Computed values

formula; space group; system; lab value; functional; remark; result
C₅H₈N₂O; P-1; -; -; r2SCAN+rVV10; -; "mean Bader charge on carbon atoms 0.52 e; mean Bader charge on hydrogen atoms 0.16 e; mean Bader charge on oxygen atoms -1.25 e; mean Bader charge on nitrogen atoms -1.33 e"
InMoO₄; P-3m1; (10-12) face, O-terminated, with O beneath; -; r2SCAN+U; -; outward shift δz of outer O atoms with respect to mid-slab -0.17 Å
PdRhSc₂; P4/mmm; -; -; HSE06 hybrid DFT; -; cell volume per atom 17.2 Å^3/atom
KF·2H₂O; Pmc2₁; -; -; r2SCAN+rVV10; -; "11 component of the elastic stiffness tensor in Voigt notation 39.0 GPa; 12 component of the elastic stiffness tensor in Voigt notation 22.1 GPa; 13 component of the elastic stiffness tensor in Voigt notation 18.4 GPa; 22 component of the elastic stiffness tensor in Voigt notation 33.5 GPa; 23 component of the elastic stiffness tensor in Voigt notation 23.4 GPa; 33 component of the elastic stiffness tensor in Voigt notation 36.0 GPa"
BiSbTe₃; P2/m; -; -; HSE06 hybrid DFT; -; computed VBM–CBM gap 0.63 eV
scandium oxide; Ia-3; temperature: 300; thermal conductivity 16.5 W/(m K) (single crystal), thermal conductivity 18 W/(m K) (single crystal, undoped); Boltzmann equation in PET-MAD, on a structure that the potential relaxed and DFT didn't; -; "off-diagonal fraction κOD/κL at 300 K (phonon Boltzmann transport, MLFF) 9.42 %; relative contribution of four-phonon processes to the scattering of heat-carrying modes at 300 K, from the Boltzmann transport equation with a machine-learned potential 2.6 %; MFP below which phonons contribute 50% of κ_lat at 300 K (ML potential, BTE) 72.5 nm; lattice thermal conductivity along the a axis at 300 K from the Boltzmann transport equation with a machine learning interatomic potential 12.63 W/(m·K); lattice thermal conductivity along the b axis at 300 K from the Boltzmann transport equation with a machine-learning potential 12.63 W/(m·K); c-axis lattice thermal conductivity at 300 K from the Boltzmann transport equation with a machine-learned potential 12.63 W/(m·K)"
Ga7AlAs8; F-43m; O on As's site, site 16e at 0.38 0.38 0.38; -; HSE06 hybrid DFT; -; "(1+/0) level relative to the valence band maximum 0.77 eV; (1+/0) level's depth below the conduction band minimum 0.69 eV; (0/1-) level relative to the valence band maximum 0.90 eV; (0/1-) level's depth below the conduction band minimum 0.56 eV"
Mg₆NaS₆Se₂Tl; Fm-3m; -; -; r2SCAN meta-GGA; -; "theoretical density 3.89 g cm⁻³; energy relative to competing phases 99 meV/atom; cohesive energy 3.59 eV per atom"
Mo₂Se₂Te₄W; P-6m2; under biaxial strain of -4.5% in the (0001) plane, other dimensions fixed; -; rVV10; -; "E_strained − E_unstrained 56.95 meV/atom; average in-plane stress (σxx + σyy)/2 (tensile > 0) -8.824 GPa"
Al₆GaZn; P4/mmm; -; -; r2SCAN meta-GGA; -; "⟨V_Bader⟩(Zn) 17.3 Å³; ⟨V_Bader⟩(Ga) 20.1 Å³; ⟨V_Bader⟩(Al) 14.9 Å³"
O₆ReSr₂Y double perovskite; -; -; -; r2SCAN shifted to the HSE06 gap; -; "computed E_onset − Eg 0.17 eV; threshold energy for direct absorption of 10 per micrometer 1.60 eV; direct optical absorption coefficient α at λ = 589 nm 1.5 per μm; ideal solar cell efficiency for a 0.5 μm thick absorber with direct absorption only 25.5 %"
Ba₂GaMoO₆; I4/mmm; -; -; r2SCAN+U; -; electron effective mass 1.80 m_0
Ir₄PdPt₃; I4/mmm; at the lattice parameters of Co₄PdPt₃; -; r2SCAN meta-GGA; without LO-TO splitting; maximum zone-center phonon frequency (no LO-TO splitting) 275 cm-1
As₄CrFe₃; P-42m; (001) face; -; r2SCAN meta-GGA; -; surface formation energy 0.07 J/m2
Fe₈ThY₃; R3m; -; -; r2SCAN meta-GGA; -; "r2SCAN saturation magnetization μ_0M_s 0.88 T; self-consistent anisotropy field Ba at the r2SCAN level -6.211 T; (BH)max upper limit (r2SCAN, self-consistent) 0 kJ/m³; hardness parameter κ from self-consistent r2SCAN calculations 0.00"
Mg₂NiO₃; P-3m1; (11-20) face, d_slab = 8.9 Å; -; DFT (PBEsol); -; surface formation energy 2.12 J/m2
AlFO₄Sr₃; I4/mcm; (101) face; -; r2SCAN meta-GGA; -; surface ionization potential 4.98 eV
KHSi2O5; Pnma; -; -; r2SCAN meta-GGA; -; electron effective mass 0.51 m_0
Zn4S2SeTe; P3m1; -; -; Stillinger-Weber (force field); -; minimum optical phonon frequency ω_min at the Γ point (imaginary modes negative) 53.87 cm-1
CdLuNO; Pmma; at the lattice parameters of MgLuNO; -; DFT (PBEsol); doubtful; "ε∞ (isotropic average) 6.192; isotropically averaged refractive index n(λ → ∞) 2.488"
Ba₃Ge₄; Cmmm; v_Ge×, Wyckoff position 8p (0.14, 0.3, 0), Ge-rich conditions; -; r2SCAN meta-GGA; -; "unrelaxed defect formation energy 1.77 eV; ΔM_tot 0.0 μB"
C17H10AgF5N4O2; P-1; S on F's site, site 2i at 0.39 0.67 0.2; -; DD-RSH-CAM; -; "(1+/0) level relative to the valence band maximum 1.76 eV; (1+/0) level's depth below the conduction band minimum 2.83 eV; (0/1-) level relative to the valence band maximum 2.84 eV; (0/1-) level's depth below the conduction band minimum 1.76 eV"
CuMg₃Pd₂; P4/mmm; -; -; r2SCAN meta-GGA; -; maximum ρλ over the transport axes 9.51 ×10⁻¹⁶ Ω m²
Ba₄Cl₂PSb; P2/m; -; -; r2SCAN+rVV10; -; "E_hull 55 meV/atom; cohesive energy 4.18 eV per atom; theoretical density 4.33 g cm⁻³; ΔHf (incl. SOC) -1.946 eV per atom"